Computed values

Q: What does DFT (PBEsol) give for CsK3F4 [Pm-3m]?
A: The volume of the unit cell is 169.7 Å³ and the number of atoms in the cell is 8.

Task: estimate the r2SCAN+rVV10 result for Cd14TiSe16 [Pma2].
Answer: conventional cell volume (Z = 2) 1754 Å³ and volume per atom 28.29 Å³

Q: What does DFT (PBEsol) give for Ge2BiGaTe5 [Cm]?
A: The cell volume (Z = 2) is 541.1 Å³.

Q: What does CHGNet 0.3.0 (machine-learned potential) give for fluorite-type cobalt disilicide?
A: The unit cell volume is 154.3 Å³ and the number of atoms in the cell is 12.

Q: What does HSE03 give for Mg3La2Ag [Pmm2]?
A: The unit-cell volume (Z = 1) is 164.6 Å³ and the volume per atom is 27.43 Å³.

Task: estimate the PET-MAD-S 1.6 (machine-learned potential) result for Nb3W3Al2 [Pmm2].
Answer: unit-cell volume (Z = 1) 130.4 Å³ and volume per atom 16.29 Å³

Q: What does r2SCAN+rVV10 give for KNaS3 [Cmc2_1]?
A: The cell volume is 494.4 Å³ and the number of atoms in the cell is 20.

Task: estimate the BEEF-vdW result for ordered BaMg0.25Zn0.75Ge [I-42m].
Answer: unit cell volume 669.8 Å³ and number of atoms in the cell 24